Simulation summary

Task: estimate the r²SCAN result for the (01-12) surface of InCrO3 (space group R-3).
Answer: surface energy 1.45 J/m2

Task: estimate the r²SCAN result for MgYbLi2S3 (space group #62).
Answer: density 3.73 g/cm³, energy above competing phases 54 meV/atom and cohesive energy 4.03 eV/atom

Task: estimate the r²SCAN result for MgZrO3 (space group Pnma).
Answer: energy above hull 131 meV/atom, cohesive energy 6.49 eV/atom and density 4.74 g/cm³

Task: estimate the DFT-LDA result for PtPd2Cs2Se4 (space group #69) (remark: doubtful: it includes the strain energy of another functional's geometry).
Answer: formation energy -0.71 eV/atom

Task: estimate the r²SCAN result for one platinum and one vanadium atom with their lattice sites swapped in MoPt2-type Pt2V (charge: 0).
Answer: energy to exchange two nearby atoms 1.21 eV

Q: What does r2SCAN+U+rVV10 give for Mn2HgPbCl8 (space group #10)?
A: The volume is 25.1 Å³/atom.

Task: estimate the r2SCAN+rVV10 with HSE06 band edges result for a Cl_O center in CuBiO2 (space group #11) (2e Wyckoff site, (x, y, z) = (0.8, 0.25, 0.92)).
Answer: transition level above valence band (+1/-1) 1.50 eV and transition level below conduction band (+1/-1) 0.33 eV

Q: What does r²SCAN give for trinickel boride (space group #63)?
A: The states at the Fermi level is 0.62 per eV per atom.

Q: What does r2SCAN with HSE06 band edges give for interstitial Ta in beta-Li3TaO4 (space group C2/c) (in the growth that favours it most)?
A: The formation energy with Fermi level at valence band top (charge +5) is -16.81 eV, the formation energy with Fermi level at valence band top (charge +4) is -12.96 eV, the formation energy with Fermi level at valence band top (charge +3) is -9.38 eV, the formation energy with Fermi level at valence band top (charge +2) is -5.12 eV and the formation energy with Fermi level at valence band top (charge 0) is 4.09 eV.

Q: What does r²SCAN give for Cu2BaF6 (space group #11)?
A: The elastic constant (C11) is 72.0 GPa, the elastic constant (C12) is 34.7 GPa, the elastic constant (C13) is 41.9 GPa, the elastic constant (C22) is 79.1 GPa, the elastic constant (C23) is 39.7 GPa and the elastic constant (C33) is 68.0 GPa.

Q: What does GGA-PBEsol give for a Va_O^× center (site 3 of 3) in Fe2K6O5 (space group #8) (supercell size: 26 atoms)?
A: The net spin moment of the cell is 2 μB and the largest spin moment on one atom is 3.025 μB.

Task: estimate the r2SCAN+rVV10 with HSE06 band edges result for P63mc CdS(10-10) on I41/amd TbPO4(100) (remark: 4f levels left out).
Answer: valence offset (film less substrate) 2.44 eV and conduction offset (film less substrate) -3.28 eV

Task: estimate the r²SCAN result for U2Zr (space group P6/mmm) (remark: without LO-TO splitting).
Answer: highest zone-center phonon frequency 181 cm-1

Task: estimate the r2SCAN+rVV10 result for Sn4AgSe8 (space group #166).
Answer: absorption of a small sphere in water (400 to 700 nm) 6.0 μm²/μm³ and absorption of a small sphere in water (700 to 1350 nm) 4.7 μm²/μm³

Q: What does r²SCAN give for Hg6BeTe7 (space group #146)?
A: The formation energy is -0.22 eV/atom.

Task: estimate the r2SCAN+rVV10 result for IrTe6Cl3 (space group #167) (absolute temperature 300 K).
Answer: median speed (heat carriers along the best direction) 1.7 km/s and median lifetime (heat carriers along the best direction) 6.9 ps

Task: estimate the r²SCAN result for AuMgCa2N (space group #123).
Answer: nearest neighbours (Mg–N) 2.09 Å, nearest neighbours (Ca–N) 2.43 Å and nearest neighbours (Ca–Au) 3.21 Å

Task: estimate the r2SCAN+SOC result for AlCo9V2 (space group #123).
Answer: orbital moments (spins along c, V) -0.017 μB and orbital moments (spins along a, V) -0.016 μB

Task: estimate the HISS result for In substituting for Ru in Ru2NiAg (space group Cmmm) (1 in 18) (remark: doubtful: the cells may differ in a second way, such as a distortion that only some of them made, so their differences needn't come from the stated change).
Answer: density of states within about 0.4 eV of the Fermi level 0.554 states/eV per atom

Task: estimate the r2SCAN with HSE06 band edges result for a Va_Zn center in ordered Mg0.25Hg0.25Zn0.5S (space group #121) (under the most favorable growth conditions for the defect) (remark: further charges may be stable).
Answer: formation energy with Fermi level at valence band top (charge +4) 0.96 eV, formation energy with Fermi level at valence band top (charge +3) 0.88 eV, formation energy with Fermi level at valence band top (charge +2) 0.93 eV, formation energy with Fermi level at valence band top (charge 0) 2.34 eV, formation energy with Fermi level at valence band top (charge -1) 3.25 eV and formation energy with Fermi level at valence band top (charge -2) 4.45 eV

Task: estimate the r2SCAN+rVV10 with HSE06 band edges result for a Va_O center in ruthenium tetracarbonyl (space group #72) (Wyckoff position 8j (0.09, 0.4, 0), chemical potential limit giving the lowest defect formation energy).
Answer: formation energy with Fermi level at valence band top (charge 0) 2.95 eV, formation energy with Fermi level at valence band top (charge -1) 4.03 eV and formation energy with Fermi level at valence band top (charge -2) 5.72 eV

Task: estimate the HSE result for C5H5ON3 (space group P-1).
Answer: computed least direct gap 3.86 eV and computed band gap with spin-orbit coupling 3.71 eV

Task: estimate the r²SCAN result for a self-trapped hole in wurtzite GaP (space group P63mc) (remark: no self-trapped carrier was found).
Answer: trapping energy 0.00 eV

Q: What does r2SCAN-L give for AlLu (space group #221)?
A: The density of states within about 0.4 eV of the Fermi level is 0.434 states/eV per atom.